| Compound | Symmetry | System | Method | Remark | Result | experiment |
|---|---|---|---|---|---|---|
| Cr2 Dy1 Ge2 | I4/mmm | - | DFT-r2SCAN | - | Vzz at the Cr nucleus 1.87 ×10²¹ V/m²; EFG asymmetry parameter η at the Cr site 0.00; Cr NQCC (absolute value) 6.77 MHz; frequency of the uppermost Cr NQR line 3.38 MHz; Vzz at the Ge nucleus 7.61 ×10²¹ V/m²; EFG asymmetry parameter η at the Ge site 0.00 | - |
| BaHfAu2Ga2 | P-6m2 | - | DFT-r2SCAN | - | Vzz at the Ba nucleus -12.6 ×10²¹ V/m²; EFG asymmetry parameter η at the Ba site 0.00; Ba NQCC (absolute value) 71.7 MHz; frequency of the uppermost Ba NQR line 35.8 MHz; EFG asymmetry parameter η at the Hf site 0.00 | - |
| As3 Ga6 P1 Sb2 | C222 | V_Sb×, periodic cell with 24 atoms | TM | doubtful: the moment doesn't fit the electron count, so bands are partly filled on this k-mesh | net spin magnetisation per cell 0.662 μB; max. atomic spin moment ms 0.120 μB | - |
| Fe4 Nb1 Ru1 | F-43m | (111) slab, 3 Fe termination above Ru and, on the other side, Nb termination above Fe | DFT-r2SCAN | - | average surface energy 2.71 J m-2; tensile surface stress averaged over both faces and all in-plane directions 2.7 N/m | - |
| Mg2 Mn1 S6 Sc2 | C2/m | - | DFT-r2SCAN | - | magnetic moment 0.00 μ_B/atom | - |
| Bi2Se3 | P21/m | - | DFT-HSE06 | - | calculated lowest direct band-gap energy E_dir 1.257 eV | Bi2Se3 (tetradymite, R-3m): band gap = 0.27 eV (298 K) |
| Co1 Mn1 Si2 | P2_1 | (110) slab, treated as non-magnetic | DFT-PBEsol | - | surface formation energy 2.57 J m-2 | - |
| N3 Rh1 Sr3 | P6_3/m | (0001) slab, film thickness 13.1 Å | DFT-HSE06 | doubtful: it includes the strain energy of another functional's geometry | surface formation energy 0.77 J m-2 | - |
| SrCaSi | P42/mmc | - | TASK | - | orientationally averaged effective hole mass (harmonic average) 0.782 mₑ | - |
| N8 Sr4 Th3 U1 | R-3m | - | DFT-r2SCAN | - | local magnetic moment on U 1.04 μB | - |
| Ba3 Br1 O10 P3 | P2_12_12_1 | - | DFT-r2SCAN | - | Vzz at the Br nucleus -4.35 ×10²¹ V/m²; EFG asymmetry parameter η at the Br site 0.41; Br NQCC (absolute value) 32.5 MHz; frequency of the uppermost Br NQR line 16.7 MHz | - |
| Ge6SnSe8 | R-3 | - | DFT (LDA) | - | calculated lowest direct band-gap energy E_dir 0.428 eV | - |